[r²SCAN+rVV10] Ba7Te5Se (space group Cmcm): ΔE_hull = 90 meV atom⁻¹, crystal binding energy relative to isolated atoms = 4.27 eV atom⁻¹, N(EF) = 0.30 per eV per atom, band value of the electronic specific heat coefficient = 9.1 mJ/(mol K²), density ρ = 4.96 g/cm^3, formation energy with SOC = -1.900 eV atom⁻¹
[r²SCAN+rVV10] PbCeCu2Cl8 (space group P-1): ΔE_hull = 79 meV atom⁻¹, crystal binding energy relative to isolated atoms = 3.70 eV atom⁻¹, N(EF) = 0.78 per eV per atom, band value of the electronic specific heat coefficient = 22.1 mJ/(mol K²), density ρ = 3.97 g/cm^3, formation energy with SOC = -1.492 eV atom⁻¹
[r²SCAN+rVV10] SrPtTe (space group P6_3/mmc): ΔE_hull = 140 meV atom⁻¹, crystal binding energy relative to isolated atoms = 4.75 eV atom⁻¹, N(EF) = 0.04 per eV per atom, band value of the electronic specific heat coefficient = 0.30 mJ/(mol K²), density ρ = 8.71 g/cm^3, formation energy with SOC = -1.181 eV atom⁻¹
[r²SCAN+rVV10] Ba8Pd2Cu (space group C2/m): ΔE_hull = 78 meV atom⁻¹, crystal binding energy relative to isolated atoms = 2.96 eV atom⁻¹, N(EF) = 0.61 per eV per atom, band value of the electronic specific heat coefficient = 15.7 mJ/(mol K²), density ρ = 4.30 g/cm^3
[r2SCAN] TaZn8 (space group I4/mmm): ΔE_hull = 89 meV atom⁻¹, crystal binding energy relative to isolated atoms = 2.16 eV atom⁻¹, N(EF) = 0.40 per eV per atom, band value of the electronic specific heat coefficient = 8.46 mJ/(mol K²), density ρ = 9.01 g/cm^3, formation energy with SOC = 0.036 eV atom⁻¹
[r2SCAN] Zr2RhGa8 (space group P4/mmm): ΔE_hull = 14 meV atom⁻¹, crystal binding energy relative to isolated atoms = 4.12 eV atom⁻¹, N(EF) = 0.34 per eV per atom, band value of the electronic specific heat coefficient = 8.7 mJ/(mol K²), density ρ = 7.52 g/cm^3
[r2SCAN] SmPtGe (space group Pnma) (remark: 4f levels left out): ΔE_hull = 16 meV atom⁻¹, N(EF) = 0.46 per eV per atom, band value of the electronic specific heat coefficient = 3.30 mJ/(mol K²), density ρ = 11.48 g/cm^3, formation energy with SOC = -1.183 eV atom⁻¹
[r2SCAN] TiCr2Si6 (space group C222): ΔE_hull = 73 meV atom⁻¹, crystal binding energy relative to isolated atoms = 4.69 eV atom⁻¹, N(EF) = 0.25 per eV per atom, band value of the electronic specific heat coefficient = 5.40 mJ/(mol K²), density ρ = 4.75 g/cm^3
[r2SCAN] LaPtAuSn2 (space group P4/nmm): ΔE_hull = 0.0 meV atom⁻¹, crystal binding energy relative to isolated atoms = 4.78 eV atom⁻¹, N(EF) = 0.35 per eV per atom, band value of the electronic specific heat coefficient = 4.05 mJ/(mol K²), density ρ = 10.9 g/cm^3, formation energy with SOC = -0.867 eV atom⁻¹
[r2SCAN] La3CS2 (space group C2/c): ΔE_hull = 31 meV atom⁻¹, crystal binding energy relative to isolated atoms = 5.93 eV atom⁻¹, N(EF) = 0.32 per eV per atom, band value of the electronic specific heat coefficient = 4.50 mJ/(mol K²), density ρ = 5.59 g/cm^3
[r2SCAN] MgPd9Zn2 (space group P4/mmm): ΔE_hull = 44 meV atom⁻¹, crystal binding energy relative to isolated atoms = 3.83 eV atom⁻¹, N(EF) = 0.95 per eV per atom, band value of the electronic specific heat coefficient = 26.9 mJ/(mol K²), density ρ = 10.45 g/cm^3
[r²SCAN+U] V5P6O24Te (space group P1): ΔE_hull = 84 meV atom⁻¹, N(EF) = 0.24 per eV per atom, band value of the electronic specific heat coefficient = 20.2 mJ/(mol K²), density ρ = 3.61 g/cm^3, formation energy with SOC = -2.367 eV atom⁻¹
[r2SCAN] Pd6Au5S (space group Immm): ΔE_hull = 56 meV atom⁻¹, crystal binding energy relative to isolated atoms = 3.84 eV atom⁻¹, N(EF) = 0.37 per eV per atom, band value of the electronic specific heat coefficient = 10.6 mJ/(mol K²), density ρ = 14.27 g/cm^3, formation energy with SOC = -0.115 eV atom⁻¹
[r2SCAN] Ti8Mo2Fe (space group C2/m): ΔE_hull = 109 meV atom⁻¹, crystal binding energy relative to isolated atoms = 4.84 eV atom⁻¹, N(EF) = 0.92 per eV per atom, band value of the electronic specific heat coefficient = 23.9 mJ/(mol K²), density ρ = 5.86 g/cm^3
[r2SCAN] La4Fe3Al16 (space group P4/mmm): ΔE_hull = 105 meV atom⁻¹, crystal binding energy relative to isolated atoms = 4.10 eV atom⁻¹, N(EF) = 0.31 per eV per atom, band value of the electronic specific heat coefficient = 16.8 mJ/(mol K²), density ρ = 4.28 g/cm^3
[r2SCAN] LaAgGa2Al4 (space group P4/mmm): ΔE_hull = 0.0 meV atom⁻¹, crystal binding energy relative to isolated atoms = 3.73 eV atom⁻¹, N(EF) = 0.25 per eV per atom, band value of the electronic specific heat coefficient = 4.80 mJ/(mol K²), density ρ = 5.23 g/cm^3
[r2SCAN] Hf2Ti3As2 (space group C2/m): ΔE_hull = 74 meV atom⁻¹, crystal binding energy relative to isolated atoms = 5.44 eV atom⁻¹, N(EF) = 0.64 per eV per atom, band value of the electronic specific heat coefficient = 10.64 mJ/(mol K²), density ρ = 8.74 g/cm^3, formation energy with SOC = -0.790 eV atom⁻¹
[r²SCAN+rVV10] Zr2NbTe4 (space group C2/m): ΔE_hull = 58 meV atom⁻¹, crystal binding energy relative to isolated atoms = 4.97 eV atom⁻¹, N(EF) = 0.38 per eV per atom, band value of the electronic specific heat coefficient = 6.23 mJ/(mol K²), density ρ = 7.01 g/cm^3, formation energy with SOC = -0.856 eV atom⁻¹
[r2SCAN] Mo4N3 (space group Imm2): ΔE_hull = 4 meV atom⁻¹, crystal binding energy relative to isolated atoms = 5.73 eV atom⁻¹, N(EF) = 0.41 per eV per atom, band value of the electronic specific heat coefficient = 6.72 mJ/(mol K²), density ρ = 9.31 g/cm^3
[r²SCAN+rVV10] CaAuBi (space group F-43m): ΔE_hull = 0.0 meV atom⁻¹, crystal binding energy relative to isolated atoms = 3.65 eV atom⁻¹, N(EF) = 0.09 per eV per atom, band value of the electronic specific heat coefficient = 0.63 mJ/(mol K²), density ρ = 9.15 g/cm^3, formation energy with SOC = -0.782 eV atom⁻¹
[r2SCAN] Mg2Pd2Zn (space group Immm): ΔE_hull = 61 meV atom⁻¹, crystal binding energy relative to isolated atoms = 3.17 eV atom⁻¹, N(EF) = 0.30 per eV per atom, band value of the electronic specific heat coefficient = 3.60 mJ/(mol K²), density ρ = 6.36 g/cm^3
[r2SCAN] Zr9W4B (space group P6_3/mmc): ΔE_hull = 58 meV atom⁻¹, crystal binding energy relative to isolated atoms = 6.49 eV atom⁻¹, N(EF) = 0.71 per eV per atom, band value of the electronic specific heat coefficient = 23.5 mJ/(mol K²), density ρ = 9.33 g/cm^3, formation energy with SOC = -0.109 eV atom⁻¹
[r2SCAN] Co2HfIn (space group P4/mmm): ΔE_hull = 92 meV atom⁻¹, crystal binding energy relative to isolated atoms = 4.76 eV atom⁻¹, N(EF) = 0.45 per eV per atom, band value of the electronic specific heat coefficient = 4.28 mJ/(mol K²), density ρ = 10.89 g/cm^3, formation energy with SOC = -0.215 eV atom⁻¹
[r2SCAN] ThNb3O9 (space group P2_1/m): ΔE_hull = 32 meV atom⁻¹, crystal binding energy relative to isolated atoms = 7.05 eV atom⁻¹, N(EF) = 0.10 per eV per atom, band value of the electronic specific heat coefficient = 3.1 mJ/(mol K²), density ρ = 6.39 g/cm^3, formation energy with SOC = -3.144 eV atom⁻¹